Crystal; Space group; Method; Remark; ω_max(Γ) [cm^-1]
monoclinic ordered YIn0.5Al0.5N2; C2/m; GGA-PBEsol; without LO-TO splitting; 597